DFT results

Compound; Symmetry; Method; Result; measured
K2ThCl8; C2/m; r2SCAN+rVV10; "energy above hull 68 meV/atom; cohesive energy 3.72 eV/atom; density 2.67 g/cm³; formation energy with spin-orbit coupling -2.025 eV/atom"; -
Co2OF3; Cmcm; r2SCAN+U; "energy above hull 62 meV/atom; density 4.77 g/cm³"; -
RbCrGeSe3; P21/m; r2SCAN+rVV10; "energy above hull 21 meV/atom; cohesive energy 3.65 eV/atom; density 4.73 g/cm³"; -
C4H5F2NO2; P2_1/c; r2SCAN+rVV10; "energy above hull 249 meV/atom; cohesive energy 4.64 eV/atom; density 1.87 g/cm³"; -
spinel Cu3Mn3O8; -; r2SCAN+U; "energy above hull 16 meV/atom; density 5.62 g/cm³"; -
NaCu6InO8; Pm-3; r2SCAN; "energy above hull 58 meV/atom; cohesive energy 4.09 eV/atom; density 6.46 g/cm³"; -
Li3V5O8; C2/m; r2SCAN+U; "energy above hull 6 meV/atom; density 4.56 g/cm³"; -
CrHfNbO6; P4_2nm; r2SCAN+U; "energy above hull 31 meV/atom; density 6.77 g/cm³; formation energy with spin-orbit coupling -3.104 eV/atom"; -
RbScO2; R-3m; r2SCAN; "energy above hull 0.0 meV/atom; cohesive energy 5.55 eV/atom; density 4.60 g/cm³"; -
CsPuCl4; P2_1/c; r2SCAN+rVV10; "energy above hull 50 meV/atom; cohesive energy 4.05 eV/atom; density 4.31 g/cm³; formation energy with spin-orbit coupling -2.413 eV/atom"; -
RbBaPaO4; I4mm; r2SCAN; "energy above hull 6 meV/atom; cohesive energy 6.16 eV/atom; density 6.42 g/cm³; formation energy with spin-orbit coupling -3.243 eV/atom"; -
C6H11NO; C2/c; r2SCAN+rVV10; "energy above hull 86 meV/atom; cohesive energy 4.45 eV/atom; density 1.23 g/cm³"; -
Ba2LaInSe5; Cmc21; r2SCAN+rVV10; "energy above hull 3 meV/atom; cohesive energy 4.71 eV/atom; density 5.52 g/cm³"; -
Mg2V3O8; C2/m; r2SCAN+U; "energy above hull 51 meV/atom; density 4.01 g/cm³"; -
La3BeInS7; P6_3; r2SCAN; "energy above hull 76 meV/atom; cohesive energy 5.09 eV/atom; density 4.54 g/cm³"; -
AgBSe2; I-42d; r2SCAN; "energy above hull 54 meV/atom; cohesive energy 3.66 eV/atom; density 6.01 g/cm³"; -
La3ScAl2O9; P-3m1; r2SCAN; "energy above hull 51 meV/atom; cohesive energy 6.88 eV/atom; density 6.30 g/cm³"; -
BaCo2F6; P-31m; r2SCAN+U; "energy above hull 34 meV/atom; density 4.33 g/cm³"; -
CoSi; Pnma; r2SCAN; "energy above hull 53 meV/atom; cohesive energy 5.12 eV/atom; density 6.29 g/cm³"; CoSi (cubic, P213): density = 6.6 g/cm³
Zn3InAlSe6; R3; r2SCAN+rVV10; "energy above hull 20 meV/atom; cohesive energy 3.34 eV/atom; density 5.04 g/cm³"; -
Sr3Th2PuN6; C2/m; r2SCAN; "energy above hull 18 meV/atom; cohesive energy 5.55 eV/atom; density 8.23 g/cm³; formation energy with spin-orbit coupling -1.460 eV/atom"; -
Ca2LaCu2GaO7; Ima2; r2SCAN+U; "energy above hull 48 meV/atom; density 5.26 g/cm³"; -
LiCaCoF6; C2/c; r2SCAN+U; "energy above hull 7 meV/atom; density 3.33 g/cm³"; -
C12H16BN6NaS3; P-1; r2SCAN+rVV10; "energy above hull 186 meV/atom; cohesive energy 4.65 eV/atom; density 1.51 g/cm³"; -
Al2RhC4O4Cl7; P-1; r2SCAN+rVV10; "energy above hull 217 meV/atom; cohesive energy 4.80 eV/atom; density 2.19 g/cm³"; -
C12H24Br2FeN24O6; P-1; r2SCAN+rVV10; "energy above hull 339 meV/atom; cohesive energy 4.30 eV/atom; density 2.00 g/cm³"; -
CsNpPuCl6; P-31c; r2SCAN+U; "energy above hull 44 meV/atom; density 3.88 g/cm³"; -
C9H12Cl2CuN4; P-1; r2SCAN+rVV10; "energy above hull 232 meV/atom; cohesive energy 4.55 eV/atom; density 1.82 g/cm³"; -
C18H30F2O2P2; P-1; r2SCAN+rVV10; "energy above hull 159 meV/atom; cohesive energy 4.40 eV/atom; density 1.38 g/cm³"; -
YCuF6; R-3; r2SCAN; "energy above hull 58 meV/atom; cohesive energy 4.68 eV/atom; density 4.02 g/cm³"; -
KLa2AgS4; Cmcm; r2SCAN+rVV10; "energy above hull 19 meV/atom; cohesive energy 5.02 eV/atom; density 4.32 g/cm³"; -
Cs2Cu3FeF12; P1; r2SCAN+U; "energy above hull 0.0 meV/atom; density 4.48 g/cm³"; -